{"formula": "tetragonal WO3", "sg": "P4/ncc", "experiment": "WO3 (P21/c): smallest direct gap 3.5 eV (direct optical gap, photoelectrochemical)", "xc": "DFT (r2SCAN)", "theoretical E_g (direct) [eV]": 1.53}
{"formula": "LuIn3Cl6", "sg": "R3", "xc": "DFT-PBE", "theoretical E_g (direct) [eV]": 3.62}